Calculated properties

copper indium sulfide (space group Pmc2_1) by r²SCAN -> cell volume 169.8 Å³, number of formula units Z 2, volume per atom 21.22 Å³
InGaAl2SbAs3 (space group Pm) by PET-OMat-S (machine-learned potential) -> cell volume (8 atoms) 213.0 Å³, volume per atom 26.63 Å³
CaLaIn2 (space group P4/mmm) by r²SCAN -> cell volume (Z = 1) 120.2 Å³
HfAu (space group P4/nmm) by PET-MAD (a learned potential that was trained on r²SCAN), at its own relaxed structure and not DFT's -> cell volume 77.04 Å³, number of atoms in the cell 4
AgGaV2O7 (space group C2) by HSE -> cell volume (Z = 2) 278.3 Å³
Pt4AgTi3Cu2 (space group Pmmm) by GGA-PBEsol -> cell volume (Z = 1) 145.3 Å³
RuW2AlN4 (space group P3m1) by r²SCAN -> cell volume 90.88 Å³, number of formula units Z 1
CoRhAs (space group Pnma) by GGA-PBEsol -> cell volume (Z = 4) 154.0 Å³
SnGeO4 (space group Pmn21) by rigid-ion Morse (force field) -> cell volume 127.7 Å³, number of formula units Z 2
Bi2InAlSe6 (space group R3m) by r²SCAN+rVV10 -> cell volume (hexagonal axes) 782.7 Å³, number of formula units Z 3
InBNAs (space group P-6m2) by PET-MAD-S 1.6+D3(BJ) (machine-learned potential) -> cell volume (4 atoms) 70.09 Å³
PbMgSn2Se4 (space group Cmmm) by GGA-PBEsol -> cell volume 406.2 Å³, number of formula units Z 2, volume per atom 25.39 Å³